## Au4Ag2Cd3 (space group #12)
r2SCAN meta-GGA results
conventional cell volume: 334.8 Å³
number of formula units Z: 2
volume per atom: 18.60 Å³

## MgCd3Zn3Se7 (space group #160)
PET-OMAD-S (machine-learned potential) results
unit cell volume (hexagonal axes): 1064 Å³
number of atoms in the cell: 42
volume per atom: 25.32 Å³

## CsNaCdTe2 (space group #119)
HSEsol results
conventional cell volume: 353.3 Å³
number of formula units Z: 2

## HfPtS4 (space group P-3m1)
rev-vdW-DF2 results
unit cell volume: 122.2 Å³
number of atoms in the cell: 6

## Zr2NC (space group #166)
DFT (PBEsol) results
conventional cell volume (hexagonal axes, Z = 3): 147.3 Å³
volume per atom: 12.27 Å³

## Ba2Sr2ZnAu (space group #115)
DFT (PBEsol) results
cell volume: 233.7 Å³
number of atoms in the cell: 6

## Ti4ZrS5Se5 (space group #156)
r2SCAN+D3(BJ) results
volume of the conventional unit cell: 317.7 Å³
number of formula units Z: 1

## Sr4IBr7 (space group #8)
AM05 results
volume of the conventional unit cell: 948.0 Å³
number of formula units Z: 2
volume per atom: 39.50 Å³